Simulation summary

Task: estimate the DFT (PBEsol) result for CsSrInBr$_{6}$ in P312.
Answer: CBM effective mass 0.69 m₀

Task: estimate the rev-vdW-DF2 result for Sr$_{2}$Ca$_{4}$TeS$_{5}$ in C2 (remark: doubtful).
Answer: CBM effective mass 0.41 m₀

Q: What does r²SCAN+U give for Ce$_{3}$CmV$_{4}$O$_{16}$ in C222?
A: The CBM effective mass is 1.00 m₀.

Q: What does r²SCAN+D4 give for AsSeCl in P6$_{3}$mc?
A: The CBM effective mass is 0.31 m₀.